Calculated properties

crystal & symmetry & system & method & remark & result \\
\hline
cryolite-type FeNa$_3$F$_6$ & - & - & r2SCAN+U and HSE06 & - & optical dielectric constant 2.01; lattice contribution to the permittivity ε$_{latt}$ 6.80; refractive index 1.42; birefringence 0.006; sub-gap reflectivity R 0.030; electronic polarizability volume 7.41 Å³ per formula unit \\
C14H6AgN7O3 & #8 & electrons in the conduction band & HSE06+SOC & - & maximum power factor per unit relaxation time (PF/τ) at room temperature 10 ×10¹⁰ W/(m K² s); maximum power factor per unit relaxation time (PF/τ) at 600 K 15 ×10¹⁰ W/(m K² s); maximum power factor per unit relaxation time (PF/τ) at 900 K 15 ×10¹⁰ W/(m K² s) \\
C2/c Pd5B2(100) on 4H SiC(11-20) & - & - & r2SCAN+rVV10 with HSE06 band edges & this method failed a lab check: a barrier's change between two metals on one substrate & electron Schottky barrier 1.93 eV; hole Schottky barrier 1.22 eV \\
TiSc$_4$N$_4$ & I4/m & - & DFT-r2SCAN & - & electronic DOS in a window of about ±0.2 eV centered on the Fermi energy 0.412 states/eV per atom \\
ordered Sn$_{0.875}$Ge$_{0.125}$O$_2$ & Immm & H$_\text{i}$, in the growth limit that most favours this defect & r2SCAN with HSE06 band edges & - & E$_f$(q = +1, E$_F$ = E$_{VBM}$) -1.91 eV; E$_f$(q = 0, E$_F$ = E$_{VBM}$) 0.91 eV \\
NbHSeS & R3m & - & r2SCAN+rVV10 & - & electron effective mass in the ab plane 0.74 m_e; electron effective mass along the c axis 0.63 m_e \\
Cu$_4$SiP$_8$ & I4$_1$/a & conduction electrons & r2SCAN+SOC & - & thermoelectric power (TEP) at 600 K with doping of 1e+18 per cubic centimetre -671 μV K⁻¹; thermoelectric power (TEP) at 600 K with doping of 1e+19 per cubic centimetre -474 μV K⁻¹; thermoelectric power (TEP) at 600 K with doping of 1e+20 per cubic centimetre -284 μV K⁻¹; thermoelectric power (TEP) at 600 K with doping of 1e+21 per cubic centimetre -116 μV K⁻¹ \\
YCaAgF$_6$ & P3 & - & DFT-r2SCAN & - & m$_e$* 0.69 m_e \\